DFT results

## intermetallic Ce3Os [Pnma, #62]
DFT-r2SCAN results
plasma frequency: 1.67 eV
rms Fermi velocity: 1.35 ×10⁵ m/s
resistivity times mean free path: 29.7 ×10⁻¹⁶ Ω m²
lowest plasma frequency: 1.45 eV
highest plasma frequency: 1.93 eV
resistivity times mean free path along best axis: 25.0 ×10⁻¹⁶ Ω m²

## intermetallic Ni4PdPt3 [P4/mmm, #123]
DFT-r2SCAN results
plasma frequency: 6.05 eV
rms Fermi velocity: 4.56 ×10⁵ m/s
resistivity times mean free path: 7.34 ×10⁻¹⁶ Ω m²
lowest plasma frequency: 5.84 eV
highest plasma frequency: 6.45 eV
resistivity times mean free path along best axis: 6.48 ×10⁻¹⁶ Ω m²